Task: estimate the PBEsol result for Cs3RbIr2Cl2Br10 (space group Pmm2, #25) (pressurized to 2 GPa) (remark: doubtful: the smearing may have much effect on the result).
Answer: spin polarisation in the vicinity of the Fermi level -21.89 % and largest on-site spin moment 0.499 Bohr magnetons

Q: What does PBEsol give for Ta2Fe3Co (space group R-3m) (spins up-up-down) (remark: doubtful)?
A: The spin polarisation in the vicinity of the Fermi level is 4.96 %.

Q: What does HISS give for ZrTaFe2 (space group P4/mmm, #123) (remark: doubtful)?
A: The spin polarisation in the vicinity of the Fermi level is -21.90 %.